Simulation summary

BaPtSi4 in C2/m, #12
functional: r2SCAN
energy above the hull (EAH): 110 meV atom⁻¹
cohesive energy: 4.84 eV atom⁻¹
total DOS at the Fermi energy: 0.17 per eV per atom
band-structure Sommerfeld coefficient γ_band: 2.40 mJ/(mol K²)
ρ: 6.09 g/cm³
E_form (SOC): -0.434 eV atom⁻¹

SrNiPtAl5 in Imm2, #44
functional: r2SCAN
energy above the hull (EAH): 26 meV atom⁻¹
cohesive energy: 4.45 eV atom⁻¹
total DOS at the Fermi energy: 0.29 per eV per atom
band-structure Sommerfeld coefficient γ_band: 5.52 mJ/(mol K²)
ρ: 5.43 g/cm³
E_form (SOC): -0.686 eV atom⁻¹

K3Ce3InS8 in R-3m, #166
functional: r2SCAN+rVV10
energy above the hull (EAH): 49 meV atom⁻¹
cohesive energy: 4.69 eV atom⁻¹
total DOS at the Fermi energy: 1.00 per eV per atom
band-structure Sommerfeld coefficient γ_band: 35.4 mJ/(mol K²)
ρ: 3.56 g/cm³

La4SiBiTe2 in P2/m, #10
functional: r2SCAN+rVV10
energy above the hull (EAH): 19 meV atom⁻¹
cohesive energy: 5.15 eV atom⁻¹
total DOS at the Fermi energy: 0.31 per eV per atom
band-structure Sommerfeld coefficient γ_band: 5.76 mJ/(mol K²)
ρ: 6.44 g/cm³
E_form (SOC): -1.485 eV atom⁻¹

TiAu3Al2 in P63/mmc, #194
functional: r2SCAN
energy above the hull (EAH): 88 meV atom⁻¹
cohesive energy: 4.09 eV atom⁻¹
total DOS at the Fermi energy: 0.47 per eV per atom
band-structure Sommerfeld coefficient γ_band: 6.72 mJ/(mol K²)
ρ: 11.47 g/cm³
E_form (SOC): -0.428 eV atom⁻¹

ScTi2AlC in P4/mmm, #123
functional: r2SCAN
energy above the hull (EAH): 39 meV atom⁻¹
cohesive energy: 5.56 eV atom⁻¹
total DOS at the Fermi energy: 0.55 per eV per atom
band-structure Sommerfeld coefficient γ_band: 6.45 mJ/(mol K²)
ρ: 3.82 g/cm³

Y3In in Pm-3m
functional: r2SCAN
energy above the hull (EAH): 30 meV atom⁻¹
cohesive energy: 4.03 eV atom⁻¹
total DOS at the Fermi energy: 0.69 per eV per atom
band-structure Sommerfeld coefficient γ_band: 6.52 mJ/(mol K²)
ρ: 5.46 g/cm³

Fe5Rh6Pt in Cmmm
functional: r2SCAN
energy above the hull (EAH): 37 meV atom⁻¹
cohesive energy: 5.32 eV atom⁻¹
total DOS at the Fermi energy: 0.50 per eV per atom
band-structure Sommerfeld coefficient γ_band: 14.0 mJ/(mol K²)
ρ: 11.03 g/cm³
E_form (SOC): -0.184 eV atom⁻¹

Gd2Ti2O5Te2 in I4/mmm, #139
functional: r2SCAN+rVV10
energy above the hull (EAH): 49 meV atom⁻¹
cohesive energy: 6.35 eV atom⁻¹
total DOS at the Fermi energy: 0.16 per eV per atom
band-structure Sommerfeld coefficient γ_band: 4.2 mJ/(mol K²)
ρ: 6.24 g/cm³
E_form (SOC): -2.924 eV atom⁻¹

Zn2InGa6 in C2/m, #12
functional: r2SCAN
energy above the hull (EAH): 107 meV atom⁻¹
cohesive energy: 2.38 eV atom⁻¹
total DOS at the Fermi energy: 0.36 per eV per atom
band-structure Sommerfeld coefficient γ_band: 7.56 mJ/(mol K²)
ρ: 6.48 g/cm³

Rh2GeSb in Pmc21, #26
functional: r2SCAN
energy above the hull (EAH): 15 meV atom⁻¹
cohesive energy: 4.88 eV atom⁻¹
total DOS at the Fermi energy: 0.15 per eV per atom
band-structure Sommerfeld coefficient γ_band: 1.40 mJ/(mol K²)
ρ: 9.76 g/cm³
E_form (SOC): -0.549 eV atom⁻¹

Ta2Pd9Zn in P4/mmm, #123
functional: r2SCAN
energy above the hull (EAH): 10 meV atom⁻¹
cohesive energy: 5.00 eV atom⁻¹
total DOS at the Fermi energy: 0.18 per eV per atom
band-structure Sommerfeld coefficient γ_band: 5.2 mJ/(mol K²)
ρ: 12.78 g/cm³
E_form (SOC): -0.473 eV atom⁻¹

Rh5PdGa6 in Immm, #71
functional: r2SCAN
energy above the hull (EAH): 37 meV atom⁻¹
cohesive energy: 4.71 eV atom⁻¹
total DOS at the Fermi energy: 0.49 per eV per atom
band-structure Sommerfeld coefficient γ_band: 13.9 mJ/(mol K²)
ρ: 10.49 g/cm³

CdSnAsP in R3m
functional: r2SCAN+rVV10
energy above the hull (EAH): 48 meV atom⁻¹
cohesive energy: 2.97 eV atom⁻¹
total DOS at the Fermi energy: 0.04 per eV per atom
band-structure Sommerfeld coefficient γ_band: 0.40 mJ/(mol K²)
ρ: 5.23 g/cm³
E_form (SOC): -0.123 eV atom⁻¹

CrPt8Ga2 in C2/m, #12
functional: r2SCAN
energy above the hull (EAH): 83 meV atom⁻¹
cohesive energy: 5.34 eV atom⁻¹
total DOS at the Fermi energy: 0.72 per eV per atom
band-structure Sommerfeld coefficient γ_band: 18.6 mJ/(mol K²)
ρ: 17.62 g/cm³
E_form (SOC): -0.353 eV atom⁻¹

Sc6RhAl3 in P21/m
functional: r2SCAN
energy above the hull (EAH): 48 meV atom⁻¹
cohesive energy: 4.53 eV atom⁻¹
total DOS at the Fermi energy: 0.69 per eV per atom
band-structure Sommerfeld coefficient γ_band: 16.3 mJ/(mol K²)
ρ: 3.80 g/cm³

MgIrIn4 in I4/mcm
functional: r2SCAN
energy above the hull (EAH): 0.0 meV atom⁻¹
cohesive energy: 3.33 eV atom⁻¹
total DOS at the Fermi energy: 0.40 per eV per atom
band-structure Sommerfeld coefficient γ_band: 5.64 mJ/(mol K²)
ρ: 8.63 g/cm³
E_form (SOC): -0.251 eV atom⁻¹

Sr11Ir4O24 in I41/a, #88
functional: r2SCAN
energy above the hull (EAH): 0.0 meV atom⁻¹
cohesive energy: 5.19 eV atom⁻¹
total DOS at the Fermi energy: 0.35 per eV per atom
band-structure Sommerfeld coefficient γ_band: 32.4 mJ/(mol K²)
ρ: 6.40 g/cm³
E_form (SOC): -2.216 eV atom⁻¹

RhPt9Sn2 in P4/mmm, #123
functional: r2SCAN
energy above the hull (EAH): 46 meV atom⁻¹
cohesive energy: 5.48 eV atom⁻¹
total DOS at the Fermi energy: 0.90 per eV per atom
band-structure Sommerfeld coefficient γ_band: 25.4 mJ/(mol K²)
ρ: 18.24 g/cm³
E_form (SOC): -0.198 eV atom⁻¹

Mg3Ir2Ga7 in C2/c, #15
functional: r2SCAN
energy above the hull (EAH): 6 meV atom⁻¹
cohesive energy: 3.67 eV atom⁻¹
total DOS at the Fermi energy: 0.34 per eV per atom
band-structure Sommerfeld coefficient γ_band: 9.6 mJ/(mol K²)
ρ: 7.49 g/cm³
E_form (SOC): -0.393 eV atom⁻¹

LaNiAgGa2 in P4/nmm, #129
functional: r2SCAN
energy above the hull (EAH): 23 meV atom⁻¹
cohesive energy: 3.95 eV atom⁻¹
total DOS at the Fermi energy: 0.62 per eV per atom
band-structure Sommerfeld coefficient γ_band: 7.30 mJ/(mol K²)
ρ: 7.73 g/cm³

Sr2Pt4Zn3Al in P-4m2, #115
functional: r2SCAN
energy above the hull (EAH): 17 meV atom⁻¹
cohesive energy: 4.26 eV atom⁻¹
total DOS at the Fermi energy: 0.35 per eV per atom
band-structure Sommerfeld coefficient γ_band: 8.3 mJ/(mol K²)
ρ: 10.08 g/cm³
E_form (SOC): -0.799 eV atom⁻¹

SrAg4In2Al in R-3m, #166
functional: r2SCAN
energy above the hull (EAH): 122 meV atom⁻¹
cohesive energy: 2.86 eV atom⁻¹
total DOS at the Fermi energy: 0.32 per eV per atom
band-structure Sommerfeld coefficient γ_band: 6.00 mJ/(mol K²)
ρ: 7.21 g/cm³

Sc6Pd5Ga in Cmmm, #65
functional: r2SCAN
energy above the hull (EAH): 6 meV atom⁻¹
cohesive energy: 4.82 eV atom⁻¹
total DOS at the Fermi energy: 0.63 per eV per atom
band-structure Sommerfeld coefficient γ_band: 17.8 mJ/(mol K²)
ρ: 6.68 g/cm³

BaSrAl2Ge2 in P-3m1
functional: r2SCAN
energy above the hull (EAH): 3 meV atom⁻¹
cohesive energy: 3.69 eV atom⁻¹
total DOS at the Fermi energy: 0.43 per eV per atom
band-structure Sommerfeld coefficient γ_band: 6.06 mJ/(mol K²)
ρ: 4.35 g/cm³

MgHfSb in P4/nmm, #129
functional: r2SCAN
energy above the hull (EAH): 0.0 meV atom⁻¹
cohesive energy: 4.06 eV atom⁻¹
total DOS at the Fermi energy: 0.23 per eV per atom
band-structure Sommerfeld coefficient γ_band: 1.65 mJ/(mol K²)
ρ: 7.91 g/cm³
E_form (SOC): -0.516 eV atom⁻¹

La4B4Br5 in C2/m, #12
functional: r2SCAN+rVV10
energy above the hull (EAH): 0.0 meV atom⁻¹
cohesive energy: 5.35 eV atom⁻¹
total DOS at the Fermi energy: 0.05 per eV per atom
band-structure Sommerfeld coefficient γ_band: 1.6 mJ/(mol K²)
ρ: 5.00 g/cm³

Fr3Be2F8 in R-3m, #166
functional: r2SCAN
energy above the hull (EAH): 46 meV atom⁻¹
total DOS at the Fermi energy: 0.82 per eV per atom
band-structure Sommerfeld coefficient γ_band: 25.0 mJ/(mol K²)
ρ: 5.56 g/cm³
E_form (SOC): -3.006 eV atom⁻¹

Sc12Co6Si in Im-3, #204
functional: r2SCAN
energy above the hull (EAH): 68 meV atom⁻¹
cohesive energy: 4.51 eV atom⁻¹
total DOS at the Fermi energy: 0.43 per eV per atom
band-structure Sommerfeld coefficient γ_band: 19.4 mJ/(mol K²)
ρ: 4.34 g/cm³

Au2Ge2Bi in I4/mmm, #139
functional: r2SCAN
energy above the hull (EAH): 172 meV atom⁻¹
cohesive energy: 3.21 eV atom⁻¹
total DOS at the Fermi energy: 0.34 per eV per atom
band-structure Sommerfeld coefficient γ_band: 4.05 mJ/(mol K²)
ρ: 11.67 g/cm³
E_form (SOC): 0.167 eV atom⁻¹

Sc3O in P6322
functional: r2SCAN
energy above the hull (EAH): 33 meV atom⁻¹
cohesive energy: 5.31 eV atom⁻¹
total DOS at the Fermi energy: 0.91 per eV per atom
band-structure Sommerfeld coefficient γ_band: 8.56 mJ/(mol K²)
ρ: 3.53 g/cm³

Ag2RhBr6 in P-31m, #162
functional: r2SCAN+rVV10
energy above the hull (EAH): 26 meV atom⁻¹
cohesive energy: 2.77 eV atom⁻¹
total DOS at the Fermi energy: 0.84 per eV per atom
band-structure Sommerfeld coefficient γ_band: 17.82 mJ/(mol K²)
ρ: 5.55 g/cm³